La5Mg2Ru3 (I213) was studied in r²SCAN, where its nearest-neighbour Mg–Ru distance equals 2.77 angstrom and its nearest-neighbour La–Ru distance equals 2.87 angstrom.

Within r²SCAN, LiBaPO4 (P63) is found to have a nearest-neighbour P–O distance of 1.54 angstrom, a nearest-neighbour Li–O distance of 1.89 angstrom and a nearest-neighbour Ba–O distance of 2.77 angstrom.

FeP$_4$O$_{11}$ (P2$_1$/c, monoclinic) was studied in r2SCAN+U, where its nearest-neighbour P–O distance equals 1.45 angstrom and its nearest-neighbour Fe–O distance equals 2.07 angstrom.

Within r²SCAN, FeLa$_4$Si (P-1, triclinic) is found to have a d$_{NN}$(Fe–Fe) of 2.29 angstrom, a nearest-neighbour La–Fe distance of 2.75 angstrom and a nearest-neighbour La–Si distance of 3.12 angstrom.

Ca$_3$Si$_2$N$_2$ (P2$_1$/m, monoclinic) was studied in r²SCAN, where its nearest-neighbour Si–N distance equals 1.73 angstrom, its d$_{NN}$(Si–Si) equals 2.30 angstrom and its nearest-neighbour Ca–N distance equals 2.35 angstrom.

Within r²SCAN, PbAgSeF (P4/nmm, tetragonal) is found to have a nearest-neighbour Pb–F distance of 2.55 angstrom and a nearest-neighbour Ag–Se distance of 2.78 angstrom.

CuZrAs$_2$ (P4/nmm, tetragonal) was studied in r²SCAN, where its nearest-neighbour Cu–As distance equals 2.51 angstrom, its d$_{NN}$(As–As) equals 2.67 angstrom and its nearest-neighbour Zr–As distance equals 2.83 angstrom.

WNbSi (Pnma, orthorhombic) was studied in r²SCAN, where its nearest-neighbour W–Si distance equals 2.48 angstrom and its nearest-neighbour Nb–Si distance equals 2.62 angstrom.

NiKAsF$_6$ (P3, trigonal) was studied in r2SCAN+U, where its nearest-neighbour As–F distance equals 1.90 angstrom, its nearest-neighbour Ni–F distance equals 1.94 angstrom and its nearest-neighbour K–F distance equals 2.57 angstrom.

cubic CsPbF3 (Pm-3m) was studied in r²SCAN, where its nearest-neighbour Pb–F distance equals 2.42 angstrom and its nearest-neighbour Cs–F distance equals 3.42 angstrom.

CrIn$_2$MgF$_6$ (I4/mmm, tetragonal) was studied in r2SCAN+U, where its nearest-neighbour Cr–F distance equals 1.98 angstrom, its nearest-neighbour Mg–F distance equals 2.00 angstrom and its nearest-neighbour In–F distance equals 2.91 angstrom.

Within r2SCAN+rVV10, PaTl$_6$Cl$_{12}$ (R-3, rhombohedral) is found to have a nearest-neighbour Pa–Cl distance of 2.56 angstrom and a nearest-neighbour Tl–Cl distance of 2.90 angstrom.